{"compound": "BaLu2O4", "space_group": "Fd-3m", "method": "DFT-r2SCAN", "bulk modulus K [GPa]": 120}
{"compound": "Ga3Ir2RuZr3", "space_group": "P-62m", "method": "DFT-r2SCAN", "bulk modulus K [GPa]": 176}
{"compound": "C2NiSc", "space_group": "P4/nmm", "method": "DFT-r2SCAN", "bulk modulus K [GPa]": 197}
{"compound": "Ba2SrTe3", "space_group": "Immm", "method": "r²SCAN+rVV10", "bulk modulus K [GPa]": 34}